DFT results

crystal; symmetry; theory; result
Cs2RbCeCl6; Fm-3m, No. 225; r²SCAN+U shifted to the HSE06 gap; "photon energy at which the direct absorption coefficient reaches 10 μm⁻¹ 7.88 eV; absorption coefficient at 589 nm from direct transitions 0.00 per μm; maximum theoretical PV efficiency for a 0.5-micrometer-thick absorber (direct absorption only) 0.0 %"
BaIn2O4; Fd-3m; r²SCAN shifted to the HSE06 gap; "photon energy at which the direct absorption coefficient reaches 10 μm⁻¹ 4.51 eV; absorption coefficient at 589 nm from direct transitions 0.00 per μm; maximum theoretical PV efficiency for a 0.5-micrometer-thick absorber (direct absorption only) 0.8 %"
(NH4)2NaAlF6; Fm-3m, No. 225; r²SCAN shifted to the HSE06 gap; "photon energy at which the direct absorption coefficient reaches 10 μm⁻¹ 9.77 eV; absorption coefficient at 589 nm from direct transitions 0.00 per μm; maximum theoretical PV efficiency for a 0.5-micrometer-thick absorber (direct absorption only) 0.0 %"
KF; Fm-3m; r²SCAN shifted to the HSE06 gap; "photon energy at which the direct absorption coefficient reaches 10 μm⁻¹ 8.98 eV; absorption coefficient at 589 nm from direct transitions 0.00 per μm; maximum theoretical PV efficiency for a 0.5-micrometer-thick absorber (direct absorption only) 0.0 %"
C36H22F10; P-1, No. 2; r²SCAN+rVV10 shifted to the HSE06 gap; "photon energy at which the direct absorption coefficient reaches 10 μm⁻¹ 2.32 eV; maximum theoretical PV efficiency for a 0.5-micrometer-thick absorber (direct absorption only) 18.2 %"
cubic RbCdF3; Pm-3m, No. 221; r²SCAN shifted to the HSE06 gap; "photon energy at which the direct absorption coefficient reaches 10 μm⁻¹ 7.38 eV; absorption coefficient at 589 nm from direct transitions 0.00 per μm; maximum theoretical PV efficiency for a 0.5-micrometer-thick absorber (direct absorption only) 0.0 %"
Rb4YNp3O12; Im-3m; r²SCAN shifted to the HSE06 gap; "photon energy at which the direct absorption coefficient reaches 10 μm⁻¹ 3.17 eV; absorption coefficient at 589 nm from direct transitions 0.00 per μm; maximum theoretical PV efficiency for a 0.5-micrometer-thick absorber (direct absorption only) 4.9 %"
NaSrMnH6; F-43m, No. 216; r²SCAN shifted to the HSE06 gap; "photon energy at which the direct absorption coefficient reaches 10 μm⁻¹ 5.75 eV; absorption coefficient at 589 nm from direct transitions 0.00 per μm; maximum theoretical PV efficiency for a 0.5-micrometer-thick absorber (direct absorption only) 3.4 %"
Cs2As3; Fmmm, No. 69; r²SCAN+rVV10 shifted to the HSE06 gap; "photon energy at which the direct absorption coefficient reaches 10 μm⁻¹ 1.52 eV; maximum theoretical PV efficiency for a 0.5-micrometer-thick absorber (direct absorption only) 20.3 %"
cubic CsMnF3; -; r²SCAN+U shifted to the HSE06 gap; "photon energy at which the direct absorption coefficient reaches 10 μm⁻¹ 7.81 eV; absorption coefficient at 589 nm from direct transitions 0.00 per μm; maximum theoretical PV efficiency for a 0.5-micrometer-thick absorber (direct absorption only) 0.0 %"
Na6CdBr2Cl6; Fm-3m, No. 225; r²SCAN+rVV10 shifted to the HSE06 gap; "photon energy at which the direct absorption coefficient reaches 10 μm⁻¹ 6.52 eV; absorption coefficient at 589 nm from direct transitions 0.00 per μm; maximum theoretical PV efficiency for a 0.5-micrometer-thick absorber (direct absorption only) 0.0 %"
Cs2CaVCl6; Fm-3m, No. 225; r²SCAN+U+rVV10 shifted to the HSE06 gap; "photon energy at which the direct absorption coefficient reaches 10 μm⁻¹ 5.87 eV; absorption coefficient at 589 nm from direct transitions 0.00 per μm; maximum theoretical PV efficiency for a 0.5-micrometer-thick absorber (direct absorption only) 0.0 %"